## In<sub>4</sub>CdP<sub>4</sub>Se (R3m)
r2SCAN+SOC results
remark: The undoped crystal's own electrons and holes change the coefficient by 10 μV/K or more up to 10¹⁸ per cm³ at 900 K, and the second set's often at heavier doping and lower temperature too. Those values hang on the gap, and on giving electrons and holes the same relaxation time. r2SCAN usually makes a gap too narrow. HSE06 gives these bands a gap of 1.24 eV
conductivity-to-relaxation-time ratio (undoped, a direction, 600 K): 0.00067 ×10¹⁸ per Ω m s
conductivity-to-relaxation-time ratio (undoped, a direction, 900 K): 0.021 ×10¹⁸ per Ω m s
relaxation-time-normalized electrical conductivity of the undoped crystal parallel to the c axis at 600 K: 0.00057 ×10¹⁸ per Ω m s
relaxation-time-normalized electrical conductivity of the undoped crystal parallel to the c axis at 900 K: 0.018 ×10¹⁸ per Ω m s

## Bi2TeS2 (R3m)
r2SCAN+SOC results
remark: The undoped crystal's own electrons and holes change the coefficient by 10 μV/K or more up to 10¹⁸ per cm³ at 300 K, up to 10¹⁹ at 600 K and up to 10²⁰ at 900 K, and the second set's often at heavier doping and lower temperature too. Those values, of which some even have their sign reversed, hang on the gap, and on giving electrons and holes the same relaxation time. r2SCAN usually makes a gap too narrow. HSE06 gives these bands a gap of 0.31 eV
σ/τ at zero doping and T = 300 K: 0.020 ×10¹⁸ per Ω m s
σ/τ at zero doping and T = 600 K: 0.42 ×10¹⁸ per Ω m s
σ/τ at zero doping and T = 900 K: 1.5 ×10¹⁸ per Ω m s

## Ti<sub>3</sub>Pb<sub>2</sub>O<sub>8</sub> (C2/m)
r2SCAN+SOC results
σ/τ at zero doping and T = 900 K: 7e-05 ×10¹⁸ per Ω m s

## Cu2HgGeTeSe3 (Cm)
r2SCAN+SOC results
remark: The undoped crystal's own electrons and holes change the coefficient by 10 μV/K or more up to 10¹⁹ per cm³ at 300 K, up to 10²⁰ at 600 K and up to 10²⁰ at 900 K, and the second set's often at heavier doping and lower temperature too. Those values, of which some even have their sign reversed, hang on the overlap, and on giving electrons and holes the same relaxation time. r2SCAN can close a real gap. HSE06 gives these bands a gap of 0.38 eV
σ/τ at zero doping and T = 300 K: 1.5 ×10¹⁸ per Ω m s
σ/τ at zero doping and T = 600 K: 3.6 ×10¹⁸ per Ω m s
σ/τ at zero doping and T = 900 K: 6.6 ×10¹⁸ per Ω m s

## TiP-type hafnium monophosphide (P6<sub>3</sub>/mmc)
r2SCAN+SOC results
remark: The undoped crystal's own electrons and holes change the coefficient by 10 μV/K or more up to 10²¹ per cm³ at 300 K, up to 10²¹ at 600 K and up to 10²¹ at 900 K, and the second set's often at heavier doping and lower temperature too. Those values, of which some even have their sign reversed, hang on the overlap, and on giving electrons and holes the same relaxation time. r2SCAN can close a real gap
σ/τ at zero doping and T = 300 K: 190 ×10¹⁸ per Ω m s
σ/τ at zero doping and T = 600 K: 190 ×10¹⁸ per Ω m s
σ/τ at zero doping and T = 900 K: 200 ×10¹⁸ per Ω m s

## Pt<sub>4</sub>Zr<sub>2</sub>HfSb<sub>4</sub> (I-42m)
HSE06+SOC results
σ/τ at zero doping and T = 600 K: 6.3e-05 ×10¹⁸ per Ω m s
σ/τ at zero doping and T = 900 K: 0.0053 ×10¹⁸ per Ω m s

## Al<sub>3</sub>GaAs<sub>4</sub> (P-43m)
HSE06+SOC results
σ/τ at zero doping and T = 900 K: 7.5e-05 ×10¹⁸ per Ω m s

## CuBiCaS<sub>3</sub> (P2<sub>1</sub>/m)
r2SCAN+SOC results
remark: The undoped crystal's own electrons and holes change the coefficient by 10 μV/K or more up to 10¹⁹ per cm³ at 600 K and up to 10²⁰ at 900 K, and the second set's often at heavier doping and lower temperature too. Those values, of which some even have their sign reversed, hang on the gap, and on giving electrons and holes the same relaxation time. r2SCAN usually makes a gap too narrow. HSE06 gives these bands a gap of 1.22 eV
relaxation-time-normalized electrical conductivity of the undoped crystal along its most conductive axis at 300 K: 0.00019 ×10¹⁸ per Ω m s
relaxation-time-normalized electrical conductivity of the undoped crystal along its most conductive axis at 600 K: 0.10 ×10¹⁸ per Ω m s
relaxation-time-normalized electrical conductivity of the undoped crystal along its most conductive axis at 900 K: 0.89 ×10¹⁸ per Ω m s
second-highest principal conductivity over scattering time at 300 K without doping: 4.3e-05 ×10¹⁸ per Ω m s
second-highest principal conductivity over scattering time at 600 K without doping: 0.021 ×10¹⁸ per Ω m s
second-highest principal conductivity over scattering time at 900 K without doping: 0.17 ×10¹⁸ per Ω m s

## ZnCd<sub>2</sub>Se<sub>2</sub>S (Cmc2<sub>1</sub>)
r2SCAN+SOC results
σ/τ at zero doping and T = 900 K: 0.00057 ×10¹⁸ per Ω m s

## Ge<sub>8</sub>Te<sub>7</sub>Se (R3m)
HSE06+SOC results
σ/τ at zero doping and T = 300 K: 0.00011 ×10¹⁸ per Ω m s
σ/τ at zero doping and T = 600 K: 0.045 ×10¹⁸ per Ω m s
σ/τ at zero doping and T = 900 K: 0.47 ×10¹⁸ per Ω m s

## Ag<sub>2</sub>SiSe<sub>3</sub> (P2<sub>1</sub>/c)
HSE06+SOC results
relaxation-time-normalized electrical conductivity of the undoped crystal along its most conductive axis at 900 K: 0.00028 ×10¹⁸ per Ω m s
second-highest principal conductivity over scattering time at 900 K without doping: 0.00023 ×10¹⁸ per Ω m s
undoped electrical conductivity over relaxation time along the third principal axis at 900 K: 0.00022 ×10¹⁸ per Ω m s

## CoP<sub>2</sub> (cobalt diphosphide) (P2<sub>1</sub>/c)
r2SCAN+SOC results
remark: The undoped crystal's own electrons and holes change the coefficient by 10 μV/K or more up to 10¹⁹ per cm³ at 600 K and up to 10²⁰ at 900 K, and the second set's often at heavier doping and lower temperature too. Those values hang on the gap, and on giving electrons and holes the same relaxation time. r2SCAN usually makes a gap too narrow. HSE06 gives these bands a gap of 0.77 eV
σ/τ at zero doping and T = 300 K: 0.00011 ×10¹⁸ per Ω m s
σ/τ at zero doping and T = 600 K: 0.072 ×10¹⁸ per Ω m s
σ/τ at zero doping and T = 900 K: 0.81 ×10¹⁸ per Ω m s

## In<sub>4</sub>CuAg<sub>3</sub>Te<sub>8</sub> (P-4)
r2SCAN+SOC results
remark: The undoped crystal's own electrons and holes change the coefficient by 10 μV/K or more up to 10¹⁸ per cm³ at 600 K and up to 10¹⁹ at 900 K, and the second set's often at heavier doping and lower temperature too. Those values, of which some even have their sign reversed, hang on the gap, and on giving electrons and holes the same relaxation time. r2SCAN usually makes a gap too narrow. HSE06 gives these bands a gap of 0.77 eV
conductivity-to-relaxation-time ratio (undoped, a direction, 300 K): 0.0013 ×10¹⁸ per Ω m s
conductivity-to-relaxation-time ratio (undoped, a direction, 600 K): 0.096 ×10¹⁸ per Ω m s
conductivity-to-relaxation-time ratio (undoped, a direction, 900 K): 0.48 ×10¹⁸ per Ω m s
relaxation-time-normalized electrical conductivity of the undoped crystal parallel to the c axis at 300 K: 0.0013 ×10¹⁸ per Ω m s
relaxation-time-normalized electrical conductivity of the undoped crystal parallel to the c axis at 600 K: 0.095 ×10¹⁸ per Ω m s
relaxation-time-normalized electrical conductivity of the undoped crystal parallel to the c axis at 900 K: 0.47 ×10¹⁸ per Ω m s

## GaCdSbTe (R3m)
r2SCAN+SOC results
remark: The undoped crystal's own electrons and holes change the coefficient by 10 μV/K or more up to 10¹⁸ per cm³ at 300 K, up to 10¹⁹ at 600 K and up to 10¹⁹ at 900 K, and the second set's often at heavier doping and lower temperature too. Those values, of which some even have their sign reversed, hang on the gap, and on giving electrons and holes the same relaxation time. r2SCAN usually makes a gap too narrow. HSE06 gives these bands a gap of 0.41 eV
conductivity-to-relaxation-time ratio (undoped, a direction, 300 K): 0.081 ×10¹⁸ per Ω m s
conductivity-to-relaxation-time ratio (undoped, a direction, 600 K): 0.59 ×10¹⁸ per Ω m s
conductivity-to-relaxation-time ratio (undoped, a direction, 900 K): 1.6 ×10¹⁸ per Ω m s
relaxation-time-normalized electrical conductivity of the undoped crystal parallel to the c axis at 300 K: 0.034 ×10¹⁸ per Ω m s
relaxation-time-normalized electrical conductivity of the undoped crystal parallel to the c axis at 600 K: 0.23 ×10¹⁸ per Ω m s
relaxation-time-normalized electrical conductivity of the undoped crystal parallel to the c axis at 900 K: 0.52 ×10¹⁸ per Ω m s

## LaOSe (Cmce)
r2SCAN+SOC results
remark: The undoped crystal's own electrons and holes change the coefficient by 10 μV/K or more up to 10¹⁹ per cm³ at 900 K, and the second set's often at heavier doping and lower temperature too. Those values hang on the gap, and on giving electrons and holes the same relaxation time. r2SCAN usually makes a gap too narrow. HSE06 gives these bands a gap of 1.38 eV
σ/τ at zero doping and T = 600 K: 0.0041 ×10¹⁸ per Ω m s
σ/τ at zero doping and T = 900 K: 0.12 ×10¹⁸ per Ω m s

## Ca<sub>2</sub>SrBN<sub>3</sub> (P4/mmm)
HSE06+SOC results
conductivity-to-relaxation-time ratio (undoped, a direction, 600 K): 0.0012 ×10¹⁸ per Ω m s
conductivity-to-relaxation-time ratio (undoped, a direction, 900 K): 0.036 ×10¹⁸ per Ω m s
relaxation-time-normalized electrical conductivity of the undoped crystal parallel to the c axis at 600 K: 0.00089 ×10¹⁸ per Ω m s
relaxation-time-normalized electrical conductivity of the undoped crystal parallel to the c axis at 900 K: 0.026 ×10¹⁸ per Ω m s

## monoclinic cobalt diantimonide
r2SCAN+SOC results
remark: The undoped crystal's own electrons and holes change the coefficient by 10 μV/K or more up to 10²⁰ per cm³ at 300 K, up to 10²⁰ at 600 K and up to 10²¹ at 900 K, and the second set's often at heavier doping and lower temperature too. Those values, of which some even have their sign reversed, hang on the overlap, and on giving electrons and holes the same relaxation time. HSE06 gives these bands no gap
relaxation-time-normalized electrical conductivity of the undoped crystal along its most conductive axis at 300 K: 24 ×10¹⁸ per Ω m s
relaxation-time-normalized electrical conductivity of the undoped crystal along its most conductive axis at 600 K: 36 ×10¹⁸ per Ω m s
relaxation-time-normalized electrical conductivity of the undoped crystal along its most conductive axis at 900 K: 49 ×10¹⁸ per Ω m s
second-highest principal conductivity over scattering time at 300 K without doping: 13 ×10¹⁸ per Ω m s
second-highest principal conductivity over scattering time at 600 K without doping: 22 ×10¹⁸ per Ω m s
second-highest principal conductivity over scattering time at 900 K without doping: 32 ×10¹⁸ per Ω m s

## SnAg<sub>2</sub>TeS<sub>2</sub> (Imm2)
r2SCAN+SOC results
remark: The undoped crystal's own electrons and holes change the coefficient by 10 μV/K or more up to 10¹⁹ per cm³ at 600 K and up to 10¹⁹ at 900 K, and the second set's often at heavier doping and lower temperature too. Those values, of which some even have their sign reversed, hang on the gap, and on giving electrons and holes the same relaxation time. r2SCAN usually makes a gap too narrow. HSE06 gives these bands a gap of 0.94 eV
relaxation-time-normalized electrical conductivity of the undoped crystal parallel to the c axis at 300 K: 0.0011 ×10¹⁸ per Ω m s
relaxation-time-normalized electrical conductivity of the undoped crystal parallel to the c axis at 600 K: 0.11 ×10¹⁸ per Ω m s
relaxation-time-normalized electrical conductivity of the undoped crystal parallel to the c axis at 900 K: 0.59 ×10¹⁸ per Ω m s

## BiZnBa<sub>2</sub>P (P2<sub>1</sub>/m)
r2SCAN+SOC results
remark: The undoped crystal's own electrons and holes change the coefficient by 10 μV/K or more up to 10¹⁸ per cm³ at 600 K and up to 10¹⁹ at 900 K, and the second set's often at heavier doping and lower temperature too. Those values hang on the gap, and on giving electrons and holes the same relaxation time. r2SCAN usually makes a gap too narrow. HSE06 gives these bands a gap of 0.64 eV
relaxation-time-normalized electrical conductivity of the undoped crystal along its most conductive axis at 300 K: 0.0016 ×10¹⁸ per Ω m s
relaxation-time-normalized electrical conductivity of the undoped crystal along its most conductive axis at 600 K: 0.29 ×10¹⁸ per Ω m s
relaxation-time-normalized electrical conductivity of the undoped crystal along its most conductive axis at 900 K: 2.0 ×10¹⁸ per Ω m s
second-highest principal conductivity over scattering time at 300 K without doping: 0.00042 ×10¹⁸ per Ω m s
second-highest principal conductivity over scattering time at 600 K without doping: 0.069 ×10¹⁸ per Ω m s
second-highest principal conductivity over scattering time at 900 K without doping: 0.45 ×10¹⁸ per Ω m s

## pyrite-type platinum dibismuthide (Pa-3)
HSE06+SOC results
σ/τ at zero doping and T = 300 K: 97 ×10¹⁸ per Ω m s
σ/τ at zero doping and T = 600 K: 100 ×10¹⁸ per Ω m s
σ/τ at zero doping and T = 900 K: 110 ×10¹⁸ per Ω m s

## LiMgPdSn-type AlCoFeTi
r2SCAN+SOC results
remark: The undoped crystal's own electrons and holes change the coefficient by 10 μV/K or more up to 10¹⁹ per cm³ at 600 K and up to 10²⁰ at 900 K, and the second set's often at heavier doping and lower temperature too. Those values hang on the gap, and on giving electrons and holes the same relaxation time. HSE06 gives these bands a gap of 1.43 eV
σ/τ at zero doping and T = 300 K: 0.0025 ×10¹⁸ per Ω m s
σ/τ at zero doping and T = 600 K: 0.38 ×10¹⁸ per Ω m s
σ/τ at zero doping and T = 900 K: 2.4 ×10¹⁸ per Ω m s

## half-Heusler BiPtHo
HSE06 results
σ/τ at zero doping and T = 300 K: 1.1 ×10¹⁸ per Ω m s
σ/τ at zero doping and T = 600 K: 3.0 ×10¹⁸ per Ω m s
σ/τ at zero doping and T = 900 K: 5.7 ×10¹⁸ per Ω m s

## Cu2ZnSnTe3Se (Cm)
r2SCAN+SOC results
remark: The undoped crystal's own electrons and holes change the coefficient by 10 μV/K or more up to 10²⁰ per cm³ at 300 K, up to 10²⁰ at 600 K and up to 10²⁰ at 900 K, and the second set's often at heavier doping and lower temperature too. Those values, of which some even have their sign reversed, hang on the overlap, and on giving electrons and holes the same relaxation time. r2SCAN can close a real gap. HSE06 gives these bands a gap of 0.27 eV
relaxation-time-normalized electrical conductivity of the undoped crystal along its most conductive axis at 300 K: 6.2 ×10¹⁸ per Ω m s
relaxation-time-normalized electrical conductivity of the undoped crystal along its most conductive axis at 600 K: 8.5 ×10¹⁸ per Ω m s
relaxation-time-normalized electrical conductivity of the undoped crystal along its most conductive axis at 900 K: 12 ×10¹⁸ per Ω m s
second-highest principal conductivity over scattering time at 300 K without doping: 3.9 ×10¹⁸ per Ω m s
second-highest principal conductivity over scattering time at 600 K without doping: 5.7 ×10¹⁸ per Ω m s
second-highest principal conductivity over scattering time at 900 K without doping: 8.5 ×10¹⁸ per Ω m s

## Bi3O3S (R-3)
r2SCAN+SOC results
remark: The undoped crystal's own electrons and holes change the coefficient by 10 μV/K or more up to 10²¹ per cm³ at 300 K, up to 10²¹ at 600 K and up to 10²¹ at 900 K, and the second set's often at heavier doping and lower temperature too. Those values hang on the overlap, and on giving electrons and holes the same relaxation time. r2SCAN can close a real gap. HSE06 gives these bands no gap
σ/τ at zero doping and T = 300 K: 48 ×10¹⁸ per Ω m s
σ/τ at zero doping and T = 600 K: 53 ×10¹⁸ per Ω m s
σ/τ at zero doping and T = 900 K: 55 ×10¹⁸ per Ω m s

## RuTaP (Pnma)
r2SCAN+SOC results
remark: The undoped crystal's own electrons and holes change the coefficient by 10 μV/K or more up to 10²¹ per cm³ at 300 K, up to 10²¹ at 600 K and up to 10²¹ at 900 K, and the second set's often at heavier doping and lower temperature too. Those values, of which some even have their sign reversed, hang on the overlap, and on giving electrons and holes the same relaxation time. r2SCAN can close a real gap. HSE06 gives these bands no gap
σ/τ at zero doping and T = 300 K: 77 ×10¹⁸ per Ω m s
σ/τ at zero doping and T = 600 K: 77 ×10¹⁸ per Ω m s
σ/τ at zero doping and T = 900 K: 79 ×10¹⁸ per Ω m s

## InSb2S4F (C2/m)
HSE06+SOC results
relaxation-time-normalized electrical conductivity of the undoped crystal along its most conductive axis at 900 K: 0.00010 ×10¹⁸ per Ω m s
second-highest principal conductivity over scattering time at 900 K without doping: 9e-05 ×10¹⁸ per Ω m s
undoped electrical conductivity over relaxation time along the third principal axis at 900 K: 4.9e-05 ×10¹⁸ per Ω m s

## CdO (cadmium monoxide) (P6<sub>3</sub>mc)
r2SCAN+SOC results
remark: The undoped crystal's own electrons and holes change the coefficient by 10 μV/K or more up to 10¹⁹ per cm³ at 300 K, up to 10²⁰ at 600 K and up to 10²⁰ at 900 K, and the second set's often at heavier doping and lower temperature too. Those values, of which some even have their sign reversed, hang on the gap, and on giving electrons and holes the same relaxation time. r2SCAN usually makes a gap too narrow
σ/τ at zero doping and T = 300 K: 0.26 ×10¹⁸ per Ω m s
σ/τ at zero doping and T = 600 K: 1.3 ×10¹⁸ per Ω m s
σ/τ at zero doping and T = 900 K: 2.8 ×10¹⁸ per Ω m s

## HgKAs (P6<sub>3</sub>/mmc)
r2SCAN+SOC results
remark: The undoped crystal's own electrons and holes change the coefficient by 10 μV/K or more up to 10²⁰ per cm³ at 300 K, up to 10²⁰ at 600 K and up to 10²⁰ at 900 K, and the second set's often at heavier doping and lower temperature too. Those values, of which some even have their sign reversed, hang on the gap, and on giving electrons and holes the same relaxation time. r2SCAN usually makes a gap too narrow
conductivity-to-relaxation-time ratio (undoped, a direction, 300 K): 2.9 ×10¹⁸ per Ω m s
conductivity-to-relaxation-time ratio (undoped, a direction, 600 K): 8.8 ×10¹⁸ per Ω m s
conductivity-to-relaxation-time ratio (undoped, a direction, 900 K): 16 ×10¹⁸ per Ω m s
relaxation-time-normalized electrical conductivity of the undoped crystal parallel to the c axis at 300 K: 0.081 ×10¹⁸ per Ω m s
relaxation-time-normalized electrical conductivity of the undoped crystal parallel to the c axis at 600 K: 0.17 ×10¹⁸ per Ω m s
relaxation-time-normalized electrical conductivity of the undoped crystal parallel to the c axis at 900 K: 0.21 ×10¹⁸ per Ω m s

## ScInSe2 (R3m)
r2SCAN+SOC results
remark: The undoped crystal's own electrons and holes change the coefficient by 10 μV/K or more up to 10¹⁹ per cm³ at 300 K, up to 10¹⁹ at 600 K and up to 10²⁰ at 900 K, and the second set's often at heavier doping and lower temperature too. Those values, of which some even have their sign reversed, hang on the gap, and on giving electrons and holes the same relaxation time. r2SCAN usually makes a gap too narrow. HSE06 gives these bands a gap of 0.36 eV
σ/τ at zero doping and T = 300 K: 0.56 ×10¹⁸ per Ω m s
σ/τ at zero doping and T = 600 K: 2.5 ×10¹⁸ per Ω m s
σ/τ at zero doping and T = 900 K: 5.3 ×10¹⁸ per Ω m s

## TiCoAs (Pnma)
r2SCAN+SOC results
remark: The undoped crystal's own electrons and holes change the coefficient by 10 μV/K or more up to 10²¹ per cm³ at 300 K, up to 10²¹ at 600 K and up to 10²¹ at 900 K, and the second set's often at heavier doping and lower temperature too. Those values, of which some even have their sign reversed, hang on the overlap, and on giving electrons and holes the same relaxation time. r2SCAN can close a real gap. HSE06 gives these bands no gap
conductivity-to-relaxation-time ratio (undoped, a direction, 300 K): 14 ×10¹⁸ per Ω m s
conductivity-to-relaxation-time ratio (undoped, a direction, 600 K): 16 ×10¹⁸ per Ω m s
conductivity-to-relaxation-time ratio (undoped, a direction, 900 K): 20 ×10¹⁸ per Ω m s
intrinsic b-axis conductivity per unit relaxation time (σ<sub>b</sub>/τ) at T = 300 K: 22 ×10¹⁸ per Ω m s
intrinsic b-axis conductivity per unit relaxation time (σ<sub>b</sub>/τ) at T = 600 K: 33 ×10¹⁸ per Ω m s
intrinsic b-axis conductivity per unit relaxation time (σ<sub>b</sub>/τ) at T = 900 K: 43 ×10¹⁸ per Ω m s

## BiSe2 (C2/m)
r2SCAN+SOC results
remark: The undoped crystal's own electrons and holes change the coefficient by 10 μV/K or more up to 10¹⁸ per cm³ at 600 K and up to 10¹⁹ at 900 K, and the second set's often at heavier doping and lower temperature too. Those values hang on the gap, and on giving electrons and holes the same relaxation time. r2SCAN usually makes a gap too narrow. HSE06 gives these bands a gap of 0.70 eV
σ/τ at zero doping and T = 300 K: 0.00011 ×10¹⁸ per Ω m s
σ/τ at zero doping and T = 600 K: 0.038 ×10¹⁸ per Ω m s
σ/τ at zero doping and T = 900 K: 0.38 ×10¹⁸ per Ω m s

## rucklidgeite (Bi<sub>2</sub>PbTe<sub>4</sub>) (R-3m)
HSE06+SOC results
conductivity-to-relaxation-time ratio (undoped, a direction, 300 K): 0.39 ×10¹⁸ per Ω m s
conductivity-to-relaxation-time ratio (undoped, a direction, 600 K): 2.6 ×10¹⁸ per Ω m s
conductivity-to-relaxation-time ratio (undoped, a direction, 900 K): 5.9 ×10¹⁸ per Ω m s
relaxation-time-normalized electrical conductivity of the undoped crystal parallel to the c axis at 300 K: 0.047 ×10¹⁸ per Ω m s
relaxation-time-normalized electrical conductivity of the undoped crystal parallel to the c axis at 600 K: 0.43 ×10¹⁸ per Ω m s
relaxation-time-normalized electrical conductivity of the undoped crystal parallel to the c axis at 900 K: 1.2 ×10¹⁸ per Ω m s